In the lab, Ta4AlC3 (P63/mmc) shows a density of 13.2 g/cm³ (β, 413 MAX phase). Within r2SCAN, Ta₄AlC₃ MAX phase is found to have a density of 12.78 g/cm³, an energy above competing phases of 4 meV/atom, a cohesive energy of 7.94 eV/atom and a states at Fermi level of 0.35 per eV per atom.
Within r2SCAN, cubic PmMg₁₅Sn₈ (space group F4̄3m, cubic) is found to have a density of 3.81 g/cm³, an energy above competing phases of 47 meV/atom and a states at Fermi level of 0.20 per eV per atom.
Measurements on KAuO2 (Pmmm) find a density of 7.06 g/cm³ (X-ray powder diffraction). tetragonal KAuO₂ (space group I4₁/a, tetragonal) was studied in r2SCAN, where its density equals 6.92 g/cm³, its energy above competing phases equals 84 meV/atom and its cohesive energy equals 3.32 eV/atom.
orthorhombic SrHg₂ (space group Imma, orthorhombic) was studied in r2SCAN, where its density equals 9.51 g/cm³, its energy above competing phases equals -56 meV/atom and its states at Fermi level equals 0.62 per eV per atom.
Within r2SCAN+rVV10, KGa2I2Br5 (space group P1) is found to have a density of 3.94 g/cm³, an energy above competing phases of 16 meV/atom and a cohesive energy of 2.79 eV/atom.
orthorhombic Cs₄CoO₂I (space group Cmmm, orthorhombic) was studied in r2SCAN, where its density equals 3.59 g/cm³, its energy above competing phases equals 0 meV/atom and its cohesive energy equals 3.12 eV/atom.
Within r2SCAN, half-Heusler YPtSb is found to have a density of 9.44 g/cm³, an energy above competing phases of -173 meV/atom and a cohesive energy of 5.47 eV/atom.
Co2Al2Cr7S16 (space group R3m) was studied in r2SCAN, where its density equals 3.63 g/cm³, its energy above competing phases equals 18 meV/atom and its cohesive energy equals 4.27 eV/atom.